Calculated properties

Task: estimate the r²SCAN result for monoclinic In<sub>2</sub>MgPt<sub>3</sub> [P2/m, monoclinic].
Answer: volume of the conventional unit cell (Z = 2) 204.0 Å³

Q: What does PET-OMat-S (machine-learned potential) give for monoclinic O<sub>8</sub>Ti<sub>3</sub>V [Cm, monoclinic]?
A: The conventional cell volume is 292.3 Å³ and the number of atoms in the cell is 24.

Task: estimate the GGA-PBE result for monoclinic AsNb<sub>3</sub>P<sub>3</sub>Ta [Cm, monoclinic].
Answer: volume of the conventional unit cell 262.3 Å³, number of formula units Z 2 and volume per atom 16.39 Å³

Task: estimate the r²SCAN result for Chevrel-phase YMo6S8 [R-3].
Answer: unit cell volume (hexagonal axes, 45 atoms) 819.0 Å³

Task: estimate the GGA-PBEsol result for monoclinic CoNi<sub>4</sub>Pt [Pm, monoclinic].
Answer: unit cell volume (Z = 1) 68.00 Å³

Task: estimate the r²SCAN result for orthorhombic AlSr<sub>2</sub>Zn [Amm2, orthorhombic].
Answer: volume of the conventional unit cell (Z = 2) 258.9 Å³

Q: What does r²SCAN give for monoclinic AlBaF<sub>5</sub> [P2<sub>1</sub>/m, monoclinic]?
A: The unit cell volume (14 atoms) is 196.0 Å³.

Task: estimate the GGA-PBEsol result for monoclinic MoP<sub>4</sub> [C2/m, monoclinic].
Answer: unit cell volume 159.9 Å³, number of formula units Z 2 and volume per atom 15.99 Å³

Task: estimate the GGA-PBE result for epsilon-FeSi.
Answer: cell volume 87.99 Å³ and number of atoms in the cell 8

Q: What does GGA-PBEsol give for orthorhombic Nb<sub>2</sub>RhV [Ama2, orthorhombic]?
A: The cell volume is 248.7 Å³ and the number of formula units Z is 4.

Q: What does r2SCAN0 give for Rb3ReO5 [P-421m]?
A: The conventional cell volume (18 atoms) is 341.3 Å³.

Q: What does GFN1-xTB (tight binding) give for WSnPt2S8 [C2/m]?
A: The unit cell volume (Z = 2) is 486.1 Å³.

Q: What does r2SCAN+rVV10 give for rhombohedral Ba<sub>2</sub>RhZn [R3m, rhombohedral]?
A: The conventional cell volume (hexagonal axes) is 424.9 Å³ and the number of atoms in the cell is 12.

Q: What does GGA-PBEsol give for monoclinic HfMg<sub>2</sub>N<sub>4</sub>Zr [P2/m, monoclinic]?
A: The unit-cell volume is 89.63 Å³ and the number of formula units Z is 1.

Task: estimate the GGA-PBEsol result for tetragonal CuLi<sub>2</sub>NaO<sub>2</sub> [I4mm, tetragonal].
Answer: cell volume V 138.9 Å³ and number of atoms in the cell 12

Task: estimate the r²SCAN result for LuPO4 [Cmcm].
Answer: unit cell volume 309.6 Å³ and number of atoms in the cell 24

Task: estimate the SevenNet-l3i5 (machine-learned potential) result for hexagonal AuNi<sub>2</sub>Sn [P-6m2, hexagonal].
Answer: cell volume V 67.57 Å³ and number of atoms in the cell 4

Task: estimate the r²SCAN result for monoclinic O<sub>5</sub>SSrTa<sub>2</sub> [Cm, monoclinic].
Answer: unit-cell volume 285.8 Å³ and number of formula units Z 2

Task: estimate the r²SCAN result for orthorhombic CuRh<sub>2</sub>Y<sub>2</sub> [Immm, orthorhombic].
Answer: volume of the conventional unit cell (Z = 2) 192.6 Å³

Q: What does r²SCAN give for rhombohedral Br<sub>9</sub>Cs<sub>3</sub>Mo<sub>2</sub> [R3m, rhombohedral]?
A: The unit-cell volume (hexagonal axes) is 1454 Å³ and the number of atoms in the cell is 42.

Q: What does SevenNet-0 (machine-learned potential) give for Zr2TlN [P63/mmc]?
A: The unit-cell volume is 144.7 Å³ and the number of atoms in the cell is 8.

Q: What does r2SCAN+rVV10 give for rhombohedral AgCTaTi [R3m, rhombohedral]?
A: The conventional cell volume (hexagonal axes) is 172.4 Å³ and the number of atoms in the cell is 12.

Q: What does GGA-PBEsol give for tetragonal CoHf<sub>6</sub>Ir [I4/mmm, tetragonal]?
A: The unit cell volume (16 atoms) is 298.0 Å³.

Q: What does HSE give for tetragonal Ag<sub>2</sub>O<sub>4</sub>U [I4/mmm, tetragonal]?
A: The unit cell volume (Z = 2) is 217.8 Å³.

Q: What does r2SCAN+rVV10 give for triclinic C<sub>16</sub>H<sub>16</sub>N<sub>2</sub>O<sub>2</sub> [P-1, triclinic]?
A: The cell volume V is 664.6 Å³, the number of formula units Z is 2 and the volume per atom is 9.230 Å³.

Q: What does GGA-PBEsol give for tetragonal Fe<sub>6</sub>PdPt [P4/mmm, tetragonal]?
A: The unit cell volume is 98.95 Å³ and the number of formula units Z is 1.

Q: What does PBE+D3(BJ) give for trigonal MoReS<sub>3</sub>Se [P3m1, trigonal]?
A: The unit cell volume (Z = 1) is 105.1 Å³.

Q: What does r2SCAN+rVV10 give for monoclinic AgCdKS<sub>2</sub> [P2/c, monoclinic]?
A: The cell volume V is 255.2 Å³ and the number of atoms in the cell is 10.

Task: estimate the GGA-PBEsol result for orthorhombic Mo<sub>2</sub>NbW<sub>2</sub> [Fmm2, orthorhombic].
Answer: cell volume 317.2 Å³ and number of atoms in the cell 20

Q: What does MS0 give for orthorhombic CN<sub>4</sub>Si<sub>2</sub> [Aea2, orthorhombic]?
A: The unit cell volume is 367.9 Å³ and the number of formula units Z is 4.

Q: What does GGA-PBE give for monoclinic AgCs<sub>2</sub>CuO<sub>2</sub> [C2/m, monoclinic]?
A: The unit cell volume is 352.6 Å³ and the number of atoms in the cell is 12.

Task: estimate the r2SCAN+rVV10 result for trigonal Mn<sub>2</sub>Se<sub>3</sub>Te [P-3m1, trigonal].
Answer: unit cell volume 266.2 Å³, number of formula units Z 2 and volume per atom 22.18 Å³